First-principles data

PBEsol predicts that Tl2PbO2 (No. 166) has a volumetric mass density of 10.48 g/cm3 and a DOS at EF of 0.01 per eV per atom.
r²SCAN gives SrZn2 (No. 212) a volumetric mass density of 4.81 g/cm3, a ΔE vs. competing phases of 12 meV atom⁻¹, an E_coh per atom of 1.81 eV per atom and a DOS at EF of 0.41 per eV per atom.
r²SCAN predicts that Mn3ZnP2 (P-4m2) has a volumetric mass density of 5.34 g/cm3, an E_coh per atom of 3.33 eV per atom and a DOS at EF of 0.371 per eV per atom.
r²SCAN predicts that Na2MnAlH6 (No. 225) (non-spin-polarized) has a volumetric mass density of 2.64 g/cm3 and an E_coh per atom of 2.34 eV per atom.
r²SCAN predicts that Li3Tl2CuFe2Se6 (No. 3) has a volumetric mass density of 5.46 g/cm3, a ΔE vs. competing phases of 52 meV atom⁻¹ and an E_coh per atom of 3.37 eV per atom.
r²SCAN+rVV10 gives TiP2O6 (No. 148) a volumetric mass density of 2.96 g/cm3, a ΔE vs. competing phases of 37 meV atom⁻¹ and an E_coh per atom of 5.85 eV per atom.
r²SCAN+rVV10 predicts that delafossite AgCoO2 (R-3m) has a volumetric mass density of 7.67 g/cm3, a ΔE vs. competing phases of -106 meV atom⁻¹ and an E_coh per atom of 4.50 eV per atom.
r²SCAN+rVV10 predicts that CsPd2AuS4 (C2/m) has a volumetric mass density of 5.23 g/cm3 and an E_coh per atom of 3.78 eV per atom.
r²SCAN predicts that CaGe4Sb3Te2 (No. 166) has a volumetric mass density of 6.02 g/cm3, a ΔE vs. competing phases of 262 meV atom⁻¹, an E_coh per atom of 3.12 eV per atom and a DOS at EF of 0.36 per eV per atom.
r²SCAN+rVV10 gives Th3ON2Te3 (No. 115) a volumetric mass density of 8.70 g/cm3, a ΔE vs. competing phases of 44 meV atom⁻¹ and an E_coh per atom of 6.47 eV per atom.
r²SCAN+rVV10 gives PtPb2 (No. 140) a volumetric mass density of 14.43 g/cm3, a ΔE vs. competing phases of 45 meV atom⁻¹, an E_coh per atom of 4.28 eV per atom and a DOS at EF of 0.46 per eV per atom.
r²SCAN gives SrIn2P2 (No. 194) a volumetric mass density of 4.77 g/cm3 and a ΔE vs. competing phases of -72 meV atom⁻¹.
r²SCAN gives Li3ScIr2Sb2 (No. 122) a volumetric mass density of 8.99 g/cm3, an E_coh per atom of 4.18 eV per atom and a DOS at EF of 0.36 per eV per atom.
r²SCAN+rVV10 predicts that MgZrF6 (R-3) has a volumetric mass density of 3.49 g/cm3 and an E_coh per atom of 5.63 eV per atom.
r²SCAN gives LiAlB2 (No. 166) a volumetric mass density of 2.11 g/cm3, an E_coh per atom of 4.54 eV per atom and a DOS at EF of 0.216 per eV per atom.
r²SCAN predicts that rock-salt CaSe (No. 225) has a volumetric mass density of 3.78 g/cm3, a ΔE vs. competing phases of -388 meV atom⁻¹ and an E_coh per atom of 4.63 eV per atom. When it is measured, the density is 3.8 g/cm³ (cubic, 298 K) and the cohesive energy is 185 kcal/mol.
r²SCAN+U predicts that LiMn2O4 (No. 74) has a volumetric mass density of 4.26 g/cm3. As measured, LiMn2O4 (spinel, Fd-3m) has a density of 4.2 g/cm³ (theoretical density).
r²SCAN+U predicts that Bi2NiMnO6 (No. 146) has a volumetric mass density of 8.80 g/cm3 and a ΔE vs. competing phases of 17 meV atom⁻¹.
r²SCAN predicts that LaAu3TlIn3 (Pmm2) has a volumetric mass density of 10.91 g/cm3, a ΔE vs. competing phases of 47 meV atom⁻¹, an E_coh per atom of 3.41 eV per atom and a DOS at EF of 0.41 per eV per atom.
r²SCAN predicts that Gd2C3 (I-43d) has a volumetric mass density of 8.01 g/cm3, an E_coh per atom of 6.52 eV per atom and a DOS at EF of 0.13 per eV per atom. When it is measured, the density is 8.024 g/cm³ (X-ray).
r²SCAN gives RbKFe2O4 (No. 4) a volumetric mass density of 3.87 g/cm3, a ΔE vs. competing phases of 1 meV atom⁻¹ and an E_coh per atom of 4.58 eV per atom.
r²SCAN gives AlTiN2 (No. 166) a volumetric mass density of 4.79 g/cm3, a ΔE vs. competing phases of 216 meV atom⁻¹, an E_coh per atom of 6.03 eV per atom and a DOS at EF of 0.32 per eV per atom.
r²SCAN+rVV10 predicts that K2Mg2Si2O7 (No. 162) has a volumetric mass density of 3.36 g/cm3, a ΔE vs. competing phases of -4 meV atom⁻¹ and an E_coh per atom of 5.58 eV per atom.
r²SCAN gives RbHgF4 (No. 141) a volumetric mass density of 5.51 g/cm3, a ΔE vs. competing phases of 34 meV atom⁻¹ and an E_coh per atom of 2.68 eV per atom.
PBEsol predicts that KHgSb (P63mc) has a volumetric mass density of 5.166 g/cm3, a mean nearest-neighbor separation of 3.020 Å, a lattice parameter along the a axis of 4.819 Å, a lattice parameter c of 11.56 Å and an average of the 3 shortest interatomic distances from the Hg site of 2.790 Å.
r²SCAN+rVV10 predicts that TiAsSe (No. 129) has a volumetric mass density of 6.36 g/cm3, a ΔE vs. competing phases of 139 meV atom⁻¹, an E_coh per atom of 4.44 eV per atom and a DOS at EF of 0.54 per eV per atom.
PBE gives L12 Fe3Ga (Pm-3m) a volumetric mass density of 8.07 g/cm3, a ΔE vs. competing phases of -49 meV atom⁻¹, an E_coh per atom of 4.47 eV per atom and a DOS at EF of 0.42 per eV per atom.
r²SCAN+U gives Mo2O5 (No. 15) a volumetric mass density of 5.55 g/cm3.
r²SCAN+rVV10 predicts that Na2CdCl4 (No. 55) has a volumetric mass density of 3.10 g/cm3, a ΔE vs. competing phases of 3 meV atom⁻¹ and an E_coh per atom of 3.10 eV per atom.
optB86b-vdW gives 2H-LiNbSe2 a volumetric mass density of 5.94 g/cm3.
PBEsol predicts that AgCuSn2 (P-3m1) has a volumetric mass density of 8.339 g/cm3, a mean nearest-neighbor separation of 2.669 Å, a lattice parameter along the a axis of 4.210 Å, a lattice parameter c of 5.305 Å and an average of the 8 shortest interatomic distances from the Ag site of 2.809 Å.
r²SCAN gives beta-SbO2 a volumetric mass density of 6.61 g/cm3, a ΔE vs. competing phases of -85 meV atom⁻¹ and an E_coh per atom of 4.24 eV per atom. When SbO2 (cervantite, Pna21) is measured, the density is 6.5 g/cm³. When SbO2 (phase not stated) is measured, the cohesive energy is 4.1853 eV per atom (0 K).